Computed values

Q: What does r²SCAN+SOC give for BiCuP2Se6 in R-3 (remark: The undoped crystal's own electrons and holes change the coefficient by 10 μV/K or more up to 10¹⁸ per cm³ at 900 K, and the second set's often at heavier doping and lower temperature too. Those values hang on the gap, and on giving electrons and holes the same relaxation time. r2SCAN usually makes a gap too narrow)?
A: The undoped Seebeck coefficient (a, 900 K) is -341 μV/K and the undoped Seebeck coefficient (c, 900 K) is 360 μV/K.

Task: estimate the r²SCAN+rVV10 and r²SCAN result for SrCaMgSbAs in Cmc21 (remark: signs depend on the cell's orientation).
Answer: piezoelectric stress coefficient (e15) 0.13 C/m², piezoelectric stress coefficient (e24) 0.22 C/m², piezoelectric stress coefficient (e31) -0.11 C/m², piezoelectric stress coefficient (e32) 0.25 C/m² and piezoelectric stress coefficient (e33) -0.06 C/m²

Q: What does r²SCAN+U+rVV10 give for Fe2AuBr8 in C2/m?
A: The mean electron mass is 6.70 m_e.

Q: What does DFT-r2SCAN give for Hf6CN in P-31c?
A: The phonon-limited resistivity at 300 K is 138.5 μΩ cm.

Task: estimate the r²SCAN+U result for Rb2MnU3O11 in R-3c (at 600 K).
Answer: frequency below which heat is carried (50%) 52 cm-1 and frequency below which heat is carried (90%) 543 cm-1

Task: estimate the DFT-r2SCAN result for Mn3Ni in P63/mmc.
Answer: vibrational free energy (50 K) 34 meV/atom, vibrational free energy (100 K) 32 meV/atom, vibrational free energy (200 K) 16 meV/atom, vibrational free energy (298 K) -10 meV/atom, vibrational free energy (600 K) -132 meV/atom and vibrational free energy (1000 K) -353 meV/atom

Q: What does DFT-PBEsol give for rock-salt LaN?
A: The calculated band gap is 0.00 eV.

Q: What does DFT-r2SCAN give for LaMgCu4Al2 in R-3m?
A: The electrons per atom (filled shells, Al 3p) is 2.9 and the band centre from the Fermi level (filled shells, Al 3p) is -2.83 eV.